{"formula": "Mg0.25Zn0.75O/Mg0.375Zn0.625O on ZnO(0001)", "xc": "HSE06+SOC", "conduction band offset ΔEc (positive if lower in Mg₀.₂₅Zn₀.₇₅O) [eV]": 0.183, "calculated band gap Eg of Mg₀.₂₅Zn₀.₇₅O [eV]": 3.037, "calculated band gap Eg of Mg₀.₃₇₅Zn₀.₆₂₅O [eV]": 3.341}
{"formula": "ZnSTe (56.25% Te)–CdMgS (75% Cd) heterointerface, pseudomorphic on Cd₀.₇₅Mg₀.₂₅S(110)", "xc": "HSE06+SOC", "conduction band offset ΔEc (positive if lower in ZnS₀.₄₃₇₅Te₀.₅₆₂₅) [eV]": -0.610, "valence band offset ΔEv (positive if lower in Cd₀.₇₅Mg₀.₂₅S) [eV]": 1.270, "calculated band gap Eg of ZnS₀.₄₃₇₅Te₀.₅₆₂₅ [eV]": 1.941, "calculated band gap Eg of Cd₀.₇₅Mg₀.₂₅S [eV]": 2.601}
{"formula": "ZnO–Mg₀.₀₆₂₅Cd₀.₁₂₅Zn₀.₈₁₂₅O heterointerface, pseudomorphic on ZnO(101̄0)", "xc": "HSE06+SOC", "conduction band offset ΔEc (positive if lower in ZnO) [eV]": -0.193, "calculated band gap Eg of ZnO [eV]": 2.471, "calculated band gap Eg of Mg₀.₀₆₂₅Cd₀.₁₂₅Zn₀.₈₁₂₅O [eV]": 2.249}
{"formula": "LaAlO3/AgTa0.5Sb0.5O3 on LSAT(001)", "xc": "a dielectric-dependent hybrid+SOC", "remark": "this method failed a lab check: barrier for electrons", "conduction band offset ΔEc (positive if lower in LaAlO₃) [eV]": -1.291}
{"formula": "β-Al0.25In0.25Ga1.5O3/β-Al0.5In0.25Ga1.25O3 on β-Al0.5Ga1.5O3(−201)", "xc": "a dielectric-dependent hybrid+SOC", "conduction band offset ΔEc (positive if lower in β-Al₀.₂₅In₀.₂₅Ga₁.₅O₃) [eV]": 0.154, "calculated band gap Eg of β-Al₀.₂₅In₀.₂₅Ga₁.₅O₃ [eV]": 5.115, "calculated band gap Eg of β-Al₀.₅In₀.₂₅Ga₁.₂₅O₃ [eV]": 5.242}
{"formula": "AlGaN (93.75% Al)–AlGaN (6.25% Al) heterointerface, pseudomorphic on GaN(0001)", "xc": "HSE06+SOC", "conduction band offset ΔEc (positive if lower in Al₀.₉₃₇₅Ga₀.₀₆₂₅N) [eV]": -1.152, "calculated band gap Eg of Al₀.₉₃₇₅Ga₀.₀₆₂₅N [eV]": 4.930, "calculated band gap Eg of Al₀.₀₆₂₅Ga₀.₉₃₇₅N [eV]": 3.346}
{"formula": "AlAsP (56.25% P)–GaAsP (37.5% P) heterointerface, pseudomorphic on AlAs₀.₄₃₇₅P₀.₅₆₂₅(001)", "xc": "HSE06+SOC", "conduction band offset ΔEc (positive if lower in AlAs₀.₄₃₇₅P₀.₅₆₂₅) [eV]": 0.472, "valence band offset ΔEv (positive if lower in GaAs₀.₆₂₅P₀.₃₇₅) [eV]": -0.698, "calculated band gap Eg of AlAs₀.₄₃₇₅P₀.₅₆₂₅ [eV]": 2.062, "calculated band gap Eg of GaAs₀.₆₂₅P₀.₃₇₅ [eV]": 1.836}
{"formula": "InGaSb (25% In)–AlGaSb (31.25% Al) heterointerface, pseudomorphic on In₀.₁₂₅Al₀.₈₇₅Sb(001)", "xc": "HSE06+SOC", "conduction band offset ΔEc (positive if lower in In₀.₂₅Ga₀.₇₅Sb) [eV]": 0.344, "valence band offset ΔEv (positive if lower in Al₀.₃₁₂₅Ga₀.₆₈₇₅Sb) [eV]": 0.116, "calculated band gap Eg of In₀.₂₅Ga₀.₇₅Sb [eV]": 0.323, "calculated band gap Eg of Al₀.₃₁₂₅Ga₀.₆₈₇₅Sb [eV]": 0.782}
{"formula": "GaN–AlGaN (18.75% Al) heterointerface, pseudomorphic on In₀.₀₆₂₅Al₀.₉₃₇₅N(0001)", "xc": "HSE06+SOC", "conduction band offset ΔEc (positive if lower in GaN) [eV]": 0.216, "calculated band gap Eg of GaN [eV]": 3.301, "calculated band gap Eg of Al₀.₁₈₇₅Ga₀.₈₁₂₅N [eV]": 3.667}
{"formula": "InGaP (56.25% In)–In₀.₁₈₇₅Al₀.₈₁₂₅As₀.₆₂₅P₀.₃₇₅ heterointerface, pseudomorphic on In₀.₅₆₂₅Ga₀.₄₃₇₅P(001)", "xc": "HSE06+SOC", "conduction band offset ΔEc (positive if lower in In₀.₅₆₂₅Ga₀.₄₃₇₅P) [eV]": 0.067, "valence band offset ΔEv (positive if lower in In₀.₁₈₇₅Al₀.₈₁₂₅As₀.₆₂₅P₀.₃₇₅) [eV]": 0.109, "calculated band gap Eg of In₀.₅₆₂₅Ga₀.₄₃₇₅P [eV]": 1.816, "calculated band gap Eg of In₀.₁₈₇₅Al₀.₈₁₂₅As₀.₆₂₅P₀.₃₇₅ [eV]": 1.992}
{"formula": "HgCdS (31.25% Hg)–MgS₀.₅₆₂₅Se₀.₁₂₅Te₀.₃₁₂₅ heterointerface, pseudomorphic on InP(001)", "xc": "HSE06+SOC", "conduction band offset ΔEc (positive if lower in Hg₀.₃₁₂₅Cd₀.₆₈₇₅S) [eV]": 1.766, "valence band offset ΔEv (positive if lower in MgS₀.₅₆₂₅Se₀.₁₂₅Te₀.₃₁₂₅) [eV]": -0.380, "calculated band gap Eg of Hg₀.₃₁₂₅Cd₀.₆₈₇₅S [eV]": 1.474, "calculated band gap Eg of MgS₀.₅₆₂₅Se₀.₁₂₅Te₀.₃₁₂₅ [eV]": 2.859}
{"formula": "Si₀.₇₁₈₇₅Ge₀.₂₁₈₇₅Sn₀.₀₆₂₅–SiGe (59.375% Ge) heterointerface, pseudomorphic on Si(001)", "xc": "HSE06+SOC", "conduction band offset ΔEc (positive if lower in Si₀.₇₁₈₇₅Ge₀.₂₁₈₇₅Sn₀.₀₆₂₅) [eV]": 0.152, "valence band offset ΔEv (positive if lower in Si₀.₄₀₆₂₅Ge₀.₅₉₃₇₅) [eV]": -0.158, "calculated band gap Eg of Si₀.₇₁₈₇₅Ge₀.₂₁₈₇₅Sn₀.₀₆₂₅ [eV]": 0.720, "calculated band gap Eg of Si₀.₄₀₆₂₅Ge₀.₅₉₃₇₅ [eV]": 0.713}
{"formula": "Ge/Si0.4375Ge0.5625 on Si0.25Ge0.75(110)", "xc": "HSE06+SOC", "conduction band offset ΔEc (positive if lower in Ge) [eV]": -0.079, "valence band offset ΔEv (positive if lower in Si₀.₄₃₇₅Ge₀.₅₆₂₅) [eV]": 0.391, "calculated band gap Eg of Ge [eV]": 0.646, "calculated band gap Eg of Si₀.₄₃₇₅Ge₀.₅₆₂₅ [eV]": 0.958}
{"formula": "GaSb–InAlAs (75% In) heterointerface, pseudomorphic on GaSb(110)", "xc": "HSE06+SOC", "conduction band offset ΔEc (positive if lower in GaSb) [eV]": -0.728, "valence band offset ΔEv (positive if lower in In₀.₇₅Al₀.₂₅As) [eV]": 0.669, "calculated band gap Eg of GaSb [eV]": 0.593, "calculated band gap Eg of In₀.₇₅Al₀.₂₅As [eV]": 0.535}
{"formula": "AlAsSb (37.5% Sb)–GaAsSb (50% Sb) heterointerface, pseudomorphic on In₀.₈₁₂₅Ga₀.₁₈₇₅P(001)", "xc": "HSE06+SOC", "conduction band offset ΔEc (positive if lower in AlAs₀.₆₂₅Sb₀.₃₇₅) [eV]": -0.172, "valence band offset ΔEv (positive if lower in GaAs₀.₅Sb₀.₅) [eV]": -0.545, "calculated band gap Eg of AlAs₀.₆₂₅Sb₀.₃₇₅ [eV]": 1.517, "calculated band gap Eg of GaAs₀.₅Sb₀.₅ [eV]": 0.800}
{"formula": "Cd0.4375Mg0.5625Se/CdS0.9375Te0.0625 on InP(001)", "xc": "HSE06+SOC", "conduction band offset ΔEc (positive if lower in Cd₀.₄₃₇₅Mg₀.₅₆₂₅Se) [eV]": -0.557, "valence band offset ΔEv (positive if lower in CdS₀.₉₃₇₅Te₀.₀₆₂₅) [eV]": -0.104, "calculated band gap Eg of Cd₀.₄₃₇₅Mg₀.₅₆₂₅Se [eV]": 2.450, "calculated band gap Eg of CdS₀.₉₃₇₅Te₀.₀₆₂₅ [eV]": 1.790}
{"formula": "β-Al₀.₇₅In₀.₂₅GaO₃–β-AlGaO₃ heterointerface, pseudomorphic on β-AlGaO₃(2̄01)", "xc": "a dielectric-dependent hybrid+SOC", "conduction band offset ΔEc (positive if lower in β-Al₀.₇₅In₀.₂₅GaO₃) [eV]": 0.382, "calculated band gap Eg of β-Al₀.₇₅In₀.₂₅GaO₃ [eV]": 5.637, "calculated band gap Eg of β-AlGaO₃ [eV]": 6.335}
{"formula": "Si0.71875Ge0.28125/Si0.59375Ge0.40625 on Ge(110)", "xc": "HSE06+SOC", "conduction band offset ΔEc (positive if lower in Si₀.₇₁₈₇₅Ge₀.₂₈₁₂₅) [eV]": 0.079, "valence band offset ΔEv (positive if lower in Si₀.₅₉₃₇₅Ge₀.₄₀₆₂₅) [eV]": -0.057, "calculated band gap Eg of Si₀.₇₁₈₇₅Ge₀.₂₈₁₂₅ [eV]": 0.848, "calculated band gap Eg of Si₀.₅₉₃₇₅Ge₀.₄₀₆₂₅ [eV]": 0.870}
{"formula": "ZnCdSe (43.75% Zn)–HgMgSe (25% Hg) heterointerface, pseudomorphic on Zn₀.₃₇₅Cd₀.₆₂₅Se(001)", "xc": "HSE06+SOC", "conduction band offset ΔEc (positive if lower in Zn₀.₄₃₇₅Cd₀.₅₆₂₅Se) [eV]": 0.176, "valence band offset ΔEv (positive if lower in Hg₀.₂₅Mg₀.₇₅Se) [eV]": 0.336, "calculated band gap Eg of Zn₀.₄₃₇₅Cd₀.₅₆₂₅Se [eV]": 1.67, "calculated band gap Eg of Hg₀.₂₅Mg₀.₇₅Se [eV]": 2.18}
{"formula": "In0.25Al0.75As0.5625P0.4375/GaAs on GaAs(001)", "xc": "HSE06+SOC", "conduction band offset ΔEc (positive if lower in In₀.₂₅Al₀.₇₅As₀.₅₆₂₅P₀.₄₃₇₅) [eV]": -0.140, "valence band offset ΔEv (positive if lower in GaAs) [eV]": -0.559, "calculated band gap Eg of In₀.₂₅Al₀.₇₅As₀.₅₆₂₅P₀.₄₃₇₅ [eV]": 2.003, "calculated band gap Eg of GaAs [eV]": 1.304}
{"formula": "CdMgS (93.75% Cd)–ZnSTe (68.75% Te) heterointerface, pseudomorphic on InP(001)", "xc": "HSE06+SOC", "conduction band offset ΔEc (positive if lower in Cd₀.₉₃₇₅Mg₀.₀₆₂₅S) [eV]": 0.817, "valence band offset ΔEv (positive if lower in ZnS₀.₃₁₂₅Te₀.₆₈₇₅) [eV]": -1.267, "calculated band gap Eg of Cd₀.₉₃₇₅Mg₀.₀₆₂₅S [eV]": 2.203, "calculated band gap Eg of ZnS₀.₃₁₂₅Te₀.₆₈₇₅ [eV]": 1.752}
{"formula": "SiGe (21.875% Ge)–Si heterointerface, pseudomorphic on Si₀.₇₈₁₂₅Ge₀.₂₁₈₇₅(001)", "xc": "HSE06+SOC", "conduction band offset ΔEc (positive if lower in Si₀.₇₈₁₂₅Ge₀.₂₁₈₇₅) [eV]": -0.180, "valence band offset ΔEv (positive if lower in Si) [eV]": 0.122, "calculated band gap Eg of Si₀.₇₈₁₂₅Ge₀.₂₁₈₇₅ [eV]": 1.04, "calculated band gap Eg of Si [eV]": 0.979}
{"formula": "AlGaAs (75% Al)–In₀.₆₂₅Al₀.₃₇₅As₀.₃₇₅P₀.₆₂₅ heterointerface, pseudomorphic on GaAs(001)", "xc": "HSE06+SOC", "conduction band offset ΔEc (positive if lower in Al₀.₇₅Ga₀.₂₅As) [eV]": -0.071, "valence band offset ΔEv (positive if lower in In₀.₆₂₅Al₀.₃₇₅As₀.₃₇₅P₀.₆₂₅) [eV]": -0.052, "calculated band gap Eg of Al₀.₇₅Ga₀.₂₅As [eV]": 1.961, "calculated band gap Eg of In₀.₆₂₅Al₀.₃₇₅As₀.₃₇₅P₀.₆₂₅ [eV]": 1.838}
{"formula": "GaAs/GaAs0.875Sb0.125 on GaAs(110)", "xc": "HSE06+SOC", "conduction band offset ΔEc (positive if lower in GaAs) [eV]": -0.003, "valence band offset ΔEv (positive if lower in GaAs₀.₈₇₅Sb₀.₁₂₅) [eV]": -0.228, "calculated band gap Eg of GaAs [eV]": 1.304, "calculated band gap Eg of GaAs₀.₈₇₅Sb₀.₁₂₅ [eV]": 1.073}
{"formula": "InAlP (18.75% In)–AlGaAs (56.25% Al) heterointerface, pseudomorphic on GaAs(001)", "xc": "HSE06+SOC", "conduction band offset ΔEc (positive if lower in In₀.₁₈₇₅Al₀.₈₁₂₅P) [eV]": 0.478, "valence band offset ΔEv (positive if lower in Al₀.₅₆₂₅Ga₀.₄₃₇₅As) [eV]": -0.560, "calculated band gap Eg of In₀.₁₈₇₅Al₀.₈₁₂₅P [eV]": 2.039, "calculated band gap Eg of Al₀.₅₆₂₅Ga₀.₄₃₇₅As [eV]": 1.956}
{"formula": "La₀.₅Bi₀.₅ScO₃–LaScO₃ heterointerface, pseudomorphic on PbSnO₃(001)", "xc": "a dielectric-dependent hybrid+SOC", "remark": "this method failed a lab check: barrier for electrons", "conduction band offset ΔEc (positive if lower in La₀.₅Bi₀.₅ScO₃) [eV]": 1.559}
{"formula": "β-Al0.25Ga1.75O3/β-Al0.75Ga1.25O3 on β-Al0.75Ga1.25O3(−201)", "xc": "a dielectric-dependent hybrid+SOC", "conduction band offset ΔEc (positive if lower in β-Al₀.₂₅Ga₁.₇₅O₃) [eV]": 0.410, "calculated band gap Eg of β-Al₀.₂₅Ga₁.₇₅O₃ [eV]": 5.419, "calculated band gap Eg of β-Al₀.₇₅Ga₁.₂₅O₃ [eV]": 5.946}
{"formula": "SiGe (84.375% Ge)–SiSn (9.375% Sn) heterointerface, pseudomorphic on Ge(110)", "xc": "HSE06+SOC", "conduction band offset ΔEc (positive if lower in Si₀.₁₅₆₂₅Ge₀.₈₄₃₇₅) [eV]": -0.319, "valence band offset ΔEv (positive if lower in Si₀.₉₀₆₂₅Sn₀.₀₉₃₇₅) [eV]": 0.325, "calculated band gap Eg of Si₀.₁₅₆₂₅Ge₀.₈₄₃₇₅ [eV]": 0.785, "calculated band gap Eg of Si₀.₉₀₆₂₅Sn₀.₀₉₃₇₅ [eV]": 0.791}
{"formula": "Ge–ZnCdS (31.25% Zn) heterointerface, pseudomorphic on Ge(110)", "xc": "HSE06+SOC", "remark": "this method failed a lab check: barrier for electrons", "conduction band offset ΔEc (positive if lower in Ge) [eV]": -0.317}
{"formula": "GaAsP (37.5% P)–SiGe (90.625% Ge) heterointerface, pseudomorphic on Ge(110)", "xc": "HSE06+SOC", "remark": "this method failed a lab check: barrier for electrons", "conduction band offset ΔEc (positive if lower in GaAs₀.₆₂₅P₀.₃₇₅) [eV]": -0.154}
{"formula": "In₀.₄₃₇₅Al₀.₃₁₂₅Ga₀.₂₅As–In₀.₀₆₂₅Ga₀.₉₃₇₅As₀.₇₅Sb₀.₂₅ heterointerface, pseudomorphic on InP(110)", "xc": "HSE06+SOC", "conduction band offset ΔEc (positive if lower in In₀.₄₃₇₅Al₀.₃₁₂₅Ga₀.₂₅As) [eV]": -0.132, "valence band offset ΔEv (positive if lower in In₀.₀₆₂₅Ga₀.₉₃₇₅As₀.₇₅Sb₀.₂₅) [eV]": -0.430, "calculated band gap Eg of In₀.₄₃₇₅Al₀.₃₁₂₅Ga₀.₂₅As [eV]": 1.072, "calculated band gap Eg of In₀.₀₆₂₅Ga₀.₉₃₇₅As₀.₇₅Sb₀.₂₅ [eV]": 0.511}
{"formula": "AlAs0.875P0.125/In0.5Ga0.5P on AlAs0.875P0.125(001)", "xc": "HSE06+SOC", "conduction band offset ΔEc (positive if lower in AlAs₀.₈₇₅P₀.₁₂₅) [eV]": 0.105, "valence band offset ΔEv (positive if lower in In₀.₅Ga₀.₅P) [eV]": -0.147, "calculated band gap Eg of AlAs₀.₈₇₅P₀.₁₂₅ [eV]": 1.990, "calculated band gap Eg of In₀.₅Ga₀.₅P [eV]": 1.949}